First-principles data

[mBEEF] Sc2Zn2Sn [P4/mbm], neutral Sn vacancy, 30-atom cell, from the pure elements (remark: doubtful: it includes the strain energy of another functional's geometry): defect formation energy = 2.52 eV